DFT results

formula & symmetry & method & remark & result \\
\hline
Cu₃NbSSe₃ & R3m, No. 160 & r2SCAN with spin–orbit coupling & - & undoped conductivity over relaxation time (a, 900 K) 0.00080 ×10¹⁸ per Ω m s; undoped conductivity over relaxation time (c, 900 K) 0.00077 ×10¹⁸ per Ω m s \\
Ba₄N₄V & P1̄, No. 2 & r2SCAN with spin–orbit coupling & The undoped crystal's own electrons and holes change the coefficient by 10 μV/K or more up to 10¹⁹ per cm³ at 300 K, up to 10²⁰ at 600 K and up to 10²⁰ at 900 K, and the second set's often at heavier doping and lower temperature too. Those values, of which some even have their sign reversed, hang on the gap, and on giving electrons and holes the same relaxation time. r2SCAN usually makes a gap too narrow. HSE06 gives these bands a gap of 0.36 eV & undoped conductivity over relaxation time (third, 300 K) 0.075 ×10¹⁸ per Ω m s; undoped conductivity over relaxation time (third, 600 K) 0.86 ×10¹⁸ per Ω m s; undoped conductivity over relaxation time (third, 900 K) 2.1 ×10¹⁸ per Ω m s \\
Cd₂HgSeTe₂ & Cmc2₁, No. 36 & r2SCAN with spin–orbit coupling & The undoped crystal's own electrons and holes change the coefficient by 10 μV/K or more up to 10¹⁸ per cm³ at 600 K and up to 10¹⁹ at 900 K, and the second set's often at heavier doping and lower temperature too. Those values, of which some even have their sign reversed, hang on the gap, and on giving electrons and holes the same relaxation time. r2SCAN usually makes a gap too narrow. HSE06 gives these bands a gap of 0.78 eV & undoped conductivity over relaxation time (a, 300 K) 0.00021 ×10¹⁸ per Ω m s; undoped conductivity over relaxation time (a, 600 K) 0.042 ×10¹⁸ per Ω m s; undoped conductivity over relaxation time (a, 900 K) 0.29 ×10¹⁸ per Ω m s; undoped conductivity over relaxation time (b, 300 K) 0.00025 ×10¹⁸ per Ω m s; undoped conductivity over relaxation time (b, 600 K) 0.046 ×10¹⁸ per Ω m s; undoped conductivity over relaxation time (b, 900 K) 0.32 ×10¹⁸ per Ω m s \\
BaPtS₂ & Cmcm, No. 63 & HSE06 with spin–orbit coupling & - & undoped conductivity over relaxation time (600 K) 0.0014 ×10¹⁸ per Ω m s; undoped conductivity over relaxation time (900 K) 0.051 ×10¹⁸ per Ω m s \\
CaCu₄P₂ & P4₂/mnm, No. 136 & r2SCAN with spin–orbit coupling & The undoped crystal's own electrons and holes change the coefficient by 10 μV/K or more up to 10²¹ per cm³ at 300 K, up to 10²¹ at 600 K and up to 10²¹ at 900 K, and the second set's often at heavier doping and lower temperature too. Those values, of which some even have their sign reversed, hang on the overlap, and on giving electrons and holes the same relaxation time. r2SCAN can close a real gap & undoped conductivity over relaxation time (300 K) 190 ×10¹⁸ per Ω m s; undoped conductivity over relaxation time (600 K) 190 ×10¹⁸ per Ω m s; undoped conductivity over relaxation time (900 K) 200 ×10¹⁸ per Ω m s \\
ZnAl2B28 & P1 & HSE06 with spin–orbit coupling & - & undoped conductivity over relaxation time (best conducting, 600 K) 5.9e-05 ×10¹⁸ per Ω m s; undoped conductivity over relaxation time (best conducting, 900 K) 0.0057 ×10¹⁸ per Ω m s; undoped conductivity over relaxation time (second, 600 K) 4e-05 ×10¹⁸ per Ω m s; undoped conductivity over relaxation time (second, 900 K) 0.0038 ×10¹⁸ per Ω m s; undoped conductivity over relaxation time (third, 600 K) 2.1e-05 ×10¹⁸ per Ω m s; undoped conductivity over relaxation time (third, 900 K) 0.0022 ×10¹⁸ per Ω m s \\
Na₅NpO₆ & C2/m, No. 12 & r2SCAN with spin–orbit coupling & The undoped crystal's own electrons and holes change the coefficient by 10 μV/K or more up to 10¹⁹ per cm³ at 900 K, and the second set's often at heavier doping and lower temperature too. Those values hang on the gap, and on giving electrons and holes the same relaxation time. r2SCAN usually makes a gap too narrow. HSE06 gives these bands a gap of 2.94 eV; The holes are so heavy that they may hop rather than move in bands, which the calculation assumes & undoped conductivity over relaxation time (600 K) 6.9e-05 ×10¹⁸ per Ω m s; undoped conductivity over relaxation time (900 K) 0.0032 ×10¹⁸ per Ω m s \\
ordered Hg₀.₅Zn₀.₅Se & Pmn2₁, No. 31 & r2SCAN with spin–orbit coupling & The undoped crystal's own electrons and holes change the coefficient by 10 μV/K or more up to 10¹⁸ per cm³ at 600 K and up to 10¹⁹ at 900 K, and the second set's often at heavier doping and lower temperature too. Those values, of which some even have their sign reversed, hang on the gap, and on giving electrons and holes the same relaxation time. r2SCAN usually makes a gap too narrow. HSE06 gives these bands a gap of 0.81 eV & undoped conductivity over relaxation time (300 K) 0.0021 ×10¹⁸ per Ω m s; undoped conductivity over relaxation time (600 K) 0.13 ×10¹⁸ per Ω m s; undoped conductivity over relaxation time (900 K) 0.60 ×10¹⁸ per Ω m s \\